the calcium lanthanum sulfide CaLa2S4 [I-42d] (evaluated at temperature T = 600 K) was studied in r²SCAN, where its phonon frequency at 50% of cumulative κ_lat (grain size 100 nm) equals 47 cm⁻¹ and its phonon frequency at 90% of cumulative κ_lat (grain size 100 nm) equals 153 cm⁻¹.

Within r2SCAN+rVV10, P2S7 [P-1] (evaluated at temperature T = 300 K) is found to have a phonon frequency at 50% of cumulative κ_lat (grain size 100 nm) of 44 cm⁻¹ and a phonon frequency at 90% of cumulative κ_lat (grain size 100 nm) of 182 cm⁻¹.

Within r²SCAN, KYbSiS4 [P21] (evaluated at temperature T = 600 K) is found to have a phonon frequency at 50% of cumulative κ_lat (grain size 100 nm) of 33 cm⁻¹ and a phonon frequency at 90% of cumulative κ_lat (grain size 100 nm) of 69 cm⁻¹.

Within r²SCAN, the rhodium niobium oxide RhNbO4 [I41md] (evaluated at temperature T = 300 K) is found to have a phonon frequency at 50% of cumulative κ_lat (grain size 100 nm) of 124 cm⁻¹ and a phonon frequency at 90% of cumulative κ_lat (grain size 100 nm) of 265 cm⁻¹.

Ca4Sb2Te [I-42d] (at 600 K) was studied in r2SCAN+rVV10, where its phonon frequency at 50% of cumulative κ_lat (grain size 100 nm) equals 47 cm⁻¹ and its phonon frequency at 90% of cumulative κ_lat (grain size 100 nm) equals 126 cm⁻¹.

the erbium sulfide ErS2 [P21/c] (evaluated at temperature T = 600 K) was studied in r²SCAN, where its phonon frequency at 50% of cumulative κ_lat (grain size 100 nm) equals 60 cm⁻¹ and its phonon frequency at 90% of cumulative κ_lat (grain size 100 nm) equals 167 cm⁻¹.

Within r²SCAN, SrCaZnAsP [Cmc21] (evaluated at temperature T = 600 K) is found to have a phonon frequency at 50% of cumulative κ_lat (grain size 100 nm) of 55 cm⁻¹ and a phonon frequency at 90% of cumulative κ_lat (grain size 100 nm) of 172 cm⁻¹.

GeSiSe3 [P-31m] (evaluated at temperature T = 300 K) was studied in r2SCAN+rVV10, where its phonon frequency at 50% of cumulative κ_lat (grain size 100 nm) equals 43 cm⁻¹ and its phonon frequency at 90% of cumulative κ_lat (grain size 100 nm) equals 96 cm⁻¹.

Within r2SCAN+U, CrGeWO6 [P42nm] (evaluated at temperature T = 600 K) is found to have a phonon frequency at 50% of cumulative κ_lat (grain size 100 nm) of 102 cm⁻¹ and a phonon frequency at 90% of cumulative κ_lat (grain size 100 nm) of 299 cm⁻¹.

Within r²SCAN, BaVO2(AsO4) [P21/c] (at 600 K) is found to have a phonon frequency at 50% of cumulative κ_lat (grain size 100 nm) of 46 cm⁻¹ and a phonon frequency at 90% of cumulative κ_lat (grain size 100 nm) of 317 cm⁻¹.

Ca2MgSbAs [Cmc21] (at 600 K) was studied in r2SCAN+rVV10, where its phonon frequency at 50% of cumulative κ_lat (grain size 100 nm) equals 56 cm⁻¹ and its phonon frequency at 90% of cumulative κ_lat (grain size 100 nm) equals 126 cm⁻¹.

Within r²SCAN, RuO2F [Pnna] (at 300 K) is found to have a phonon frequency at 50% of cumulative κ_lat (grain size 100 nm) of 71 cm⁻¹ and a phonon frequency at 90% of cumulative κ_lat (grain size 100 nm) of 232 cm⁻¹.

Within r2SCAN+U, perovskite RbMnF3 (evaluated at temperature T = 300 K) is found to have a phonon frequency at 50% of cumulative κ_lat (grain size 100 nm) of 123 cm⁻¹ and a phonon frequency at 90% of cumulative κ_lat (grain size 100 nm) of 275 cm⁻¹.

ZnGaAsS [R3m] (at 300 K) was studied in r²SCAN, where its phonon frequency at 50% of cumulative κ_lat (grain size 100 nm) equals 72 cm⁻¹ and its phonon frequency at 90% of cumulative κ_lat (grain size 100 nm) equals 125 cm⁻¹.

Within r2SCAN+rVV10, the bismuth magnesium selenide Bi2MgSe4 [R-3m] (evaluated at temperature T = 300 K) is found to have a phonon frequency at 50% of cumulative κ_lat (grain size 100 nm) of 47 cm⁻¹ and a phonon frequency at 90% of cumulative κ_lat (grain size 100 nm) of 116 cm⁻¹.

the gadolinium tungsten oxide Gd2W2O9 [P21/c] (evaluated at temperature T = 600 K) was studied in r²SCAN, where its phonon frequency at 50% of cumulative κ_lat (grain size 100 nm) equals 51 cm⁻¹ and its phonon frequency at 90% of cumulative κ_lat (grain size 100 nm) equals 265 cm⁻¹.

the zinc aluminum sulfide ZnAl4S7 [Pmn21] (evaluated at temperature T = 600 K) was studied in r2SCAN+rVV10, where its phonon frequency at 50% of cumulative κ_lat (grain size 100 nm) equals 49 cm⁻¹ and its phonon frequency at 90% of cumulative κ_lat (grain size 100 nm) equals 199 cm⁻¹.

Na2SnTeO6 [P21/c] (evaluated at temperature T = 600 K) was studied in r²SCAN, where its phonon frequency at 50% of cumulative κ_lat (grain size 100 nm) equals 89 cm⁻¹ and its phonon frequency at 90% of cumulative κ_lat (grain size 100 nm) equals 362 cm⁻¹.

the cobalt tin sulfide CoSnS [P21/c] (evaluated at temperature T = 600 K) was studied in r²SCAN, where its phonon frequency at 50% of cumulative κ_lat (grain size 100 nm) equals 69 cm⁻¹ and its phonon frequency at 90% of cumulative κ_lat (grain size 100 nm) equals 140 cm⁻¹.

the indium aluminum antimonide InAl2Sb3 [Cc] (evaluated at temperature T = 600 K) was studied in r2SCAN+rVV10, where its phonon frequency at 50% of cumulative κ_lat (grain size 100 nm) equals 47 cm⁻¹ and its phonon frequency at 90% of cumulative κ_lat (grain size 100 nm) equals 109 cm⁻¹.

wurtz-stannite Ag2CdSnS4 (evaluated at temperature T = 300 K) was studied in r2SCAN+rVV10, where its phonon frequency at 50% of cumulative κ_lat (grain size 100 nm) equals 37 cm⁻¹ and its phonon frequency at 90% of cumulative κ_lat (grain size 100 nm) equals 114 cm⁻¹.

Within r²SCAN, ZnAl2GeN4 [I-42m] (evaluated at temperature T = 300 K) is found to have a phonon frequency at 50% of cumulative κ_lat (grain size 100 nm) of 146 cm⁻¹ and a phonon frequency at 90% of cumulative κ_lat (grain size 100 nm) of 335 cm⁻¹.

the scandium chromium vanadium oxide Sc2CrVO6 [R3] (evaluated at temperature T = 600 K) was studied in r2SCAN+U, where its phonon frequency at 50% of cumulative κ_lat (grain size 100 nm) equals 124 cm⁻¹ and its phonon frequency at 90% of cumulative κ_lat (grain size 100 nm) equals 286 cm⁻¹.

ZnMoN2 [P63/mmc] (at 600 K) was studied in r²SCAN, where its phonon frequency at 50% of cumulative κ_lat (grain size 100 nm) equals 191 cm⁻¹ and its phonon frequency at 90% of cumulative κ_lat (grain size 100 nm) equals 321 cm⁻¹.

Within r²SCAN, RbScO2 [P63/mmc] (at 300 K) is found to have a phonon frequency at 50% of cumulative κ_lat (grain size 100 nm) of 125 cm⁻¹ and a phonon frequency at 90% of cumulative κ_lat (grain size 100 nm) of 298 cm⁻¹.

the aluminum iridium fluoride AlIrF6 [R-3] (evaluated at temperature T = 600 K) was studied in r²SCAN, where its phonon frequency at 50% of cumulative κ_lat (grain size 100 nm) equals 80 cm⁻¹ and its phonon frequency at 90% of cumulative κ_lat (grain size 100 nm) equals 264 cm⁻¹.

Al2SbTe4 [P4/nnc] (evaluated at temperature T = 600 K) was studied in r2SCAN+rVV10, where its phonon frequency at 50% of cumulative κ_lat (grain size 100 nm) equals 30 cm⁻¹ and its phonon frequency at 90% of cumulative κ_lat (grain size 100 nm) equals 119 cm⁻¹.

Within r2SCAN+U, grattarolaite (Fe3O3(PO4)) [R3m] (at 300 K) is found to have a phonon frequency at 50% of cumulative κ_lat (grain size 100 nm) of 84 cm⁻¹ and a phonon frequency at 90% of cumulative κ_lat (grain size 100 nm) of 239 cm⁻¹.

Ca2Si [Fm-3m] (at 600 K) was studied in r²SCAN, where its phonon frequency at 50% of cumulative κ_lat (grain size 100 nm) equals 99 cm⁻¹ and its phonon frequency at 90% of cumulative κ_lat (grain size 100 nm) equals 177 cm⁻¹.

Within r2SCAN+rVV10, the strontium arsenide Sr3As2 [Pnma] (evaluated at temperature T = 300 K) is found to have a phonon frequency at 50% of cumulative κ_lat (grain size 100 nm) of 53 cm⁻¹ and a phonon frequency at 90% of cumulative κ_lat (grain size 100 nm) of 122 cm⁻¹.

LaGaOSe2 [Pca21] (evaluated at temperature T = 300 K) was studied in r²SCAN, where its phonon frequency at 50% of cumulative κ_lat (grain size 100 nm) equals 58 cm⁻¹ and its phonon frequency at 90% of cumulative κ_lat (grain size 100 nm) equals 261 cm⁻¹.

Within r²SCAN, InAlTeO6 [P-31c] (evaluated at temperature T = 600 K) is found to have a phonon frequency at 50% of cumulative κ_lat (grain size 100 nm) of 104 cm⁻¹ and a phonon frequency at 90% of cumulative κ_lat (grain size 100 nm) of 288 cm⁻¹.